formula, symmetry, case, theory, remark, result, measured
Ti2AlN, P63/mmc, -, DFT (r2SCAN), -, "line resistivity at 8 nm linewidth and 300 K (square cross-section, r2SCAN) 29.3 uOhm cm", -
NaVSi2O6, C2/c, -, r2SCAN+rVV10, -, E_f -2.88 eV atom⁻¹, -
CHfNb₂, P6₃/mmc, -, DFT (r2SCAN), without LO-TO splitting, highest-frequency Γ mode without LO–TO splitting 604 cm⁻¹, -
HfPtTe, P4/nmm, -, DFT (r2SCAN), -, shear modulus of elasticity 30 GPa; Young's modulus (Y) 82 GPa, -
Br₂H₄InN, P4̄m2, -, r2SCAN+rVV10, -, V/N 15.5 Å³/atom, -
CaCl₄Cs₂, I4/mmm, -, r2SCAN+rVV10, -, computed smallest direct gap 5.85 eV, -
O₄TcTi, I4₁md, -, r2SCAN+U, -, "largest site-resolved magnetic moment 1.59 μB; saturation magnetization 0.00 T; lowest energy among non-FM spin configurations, referenced to FM -598 meV per magnetic atom", -
InN₂Zr, P4/nmm, 2 + 2 superlattice, DFT (r2SCAN), -, E_f -0.86 eV atom⁻¹, -
Cs₃GeNiO₅, Cc, -, r2SCAN+U, -, density 4.53 g cm⁻³; decomposition energy ΔEd (compound minus competing phases) 54 meV atom⁻¹, -
AlN₂Sc, P4/nmm, -, SCAN, doubtful: it includes the strain energy of another functional's geometry, E_f -1.77 eV atom⁻¹, -
KNbS2, P63/mmc, -, "r2SCAN, quasi-harmonic to first order", -, "αV/3 at 300 K (r2SCAN) 10.1 ppm/°C; mean linear CTE (300–1000 K, r2SCAN) 10.9 ppm/°C; thermodynamic Gruneisen parameter γth at T = 300 K from the r2SCAN meta-GGA 1.26", -
RuP, -, "(100) film, about 8 Å thick", DFT (PBEsol), -, mean density of states in a window of roughly ±0.2 eV centred on EF 0.802 states/eV per atom, -
AgBrOSc, Pmmn, -, r2SCAN+rVV10, -, V/N 21.1 Å³/atom, -
Al4AsP3, P-43m, -, DFT (PBEsol), -, K0 83 GPa, -
Sc3N2S, P63/mmc, -, DFT (r2SCAN), -, electron-phonon resistivity at 300 K 17.7 uOhm cm, -
InN, -, at 15 GPa, HSE06+D3(BJ), -, computed electronic band gap 1.11 eV, "InN (P63mc) at ambient pressure: band gap = 0.7 eV (300 K, direct)"
Lu2Hf2TaAg3, P4/mmm, -, PBEsol with the coupling to phonons, -, electronic heat capacity coefficient γel 24.25 mJ/(mol K²), -
BeCaH₄, I4₁/a, -, DFT (r2SCAN), -, magnetization M 0.00 μB/atom, -
Co₉P, C2/m, -, DFT (r2SCAN), -, E_f -0.05 eV atom⁻¹, -
O₂Si, -, "(001) thin film, about 8 Å thick, with Ge for the outermost Si", hybrid DFT (HSE06), -, computed minimum direct energy gap 2.863 eV, -
CdSnSe2, P-4m2, -, WC, -, V/N 32.3 Å³/atom, -
Sb, I4̄3d, -, DFT (PBE), -, magnetization M 0.00 μB/atom, -
CrN₃Th, P4mm, -, DFT (r2SCAN), -, density 8.73 g cm⁻³; decomposition energy ΔEd (compound minus competing phases) 223 meV atom⁻¹; cohesive energy (E_coh) 5.82 eV atom⁻¹, -
BaTi3Se6, P-31m, -, DFT (PBEsol), -, density 4.84 g cm⁻³; DOS at the Fermi level 0.59 per eV per atom, -